Computed values

| Compound | Space group | Theory | Stiffness coefficient c$_{46}$ [GPa] |
|---|---|---|---|
| C8H5FO4 | P21/m | r2SCAN+rVV10 | -1.8 |